| Formula | Space group | Theory | Result |
|---|---|---|---|
| rhombohedral potassium chromite | R-3m | r2SCAN | unit cell volume (hexagonal axes) 143.3 Å³; number of atoms in the cell 12 |
| Ti5O2 | C2/m | r2SCAN | unit cell volume (28 atoms) 361.2 Å³ |
| hexagonal LaIrCu | P-6m2 | BLYP | unit cell volume (3 atoms) 67.81 Å³ |
| Y2Rh2Zn15 | R-3m | r2SCAN | unit cell volume (hexagonal axes) 876.7 Å³; number of formula units Z 3 |